- Rh2CdPb2Ge (space group Fmm2, No. 42): LDA cell volume (24 atoms) 457.3 Å³
- Ni5AgCu4Bi2 (space group Cm, No. 8): HSE06 volume of the unit cell (Z = 2) 331.4 Å³
- LaErIr2Al (space group C2, No. 5): SevenNet-0 (machine-learned potential) unit cell volume 214.6 Å³, number of formula units Z 2
- ordered Hf0.5Ti0.5Si (space group Cmmm, No. 65): PET-MAD-S 1.6 (machine-learned potential) cell volume (8 atoms) 127.7 Å³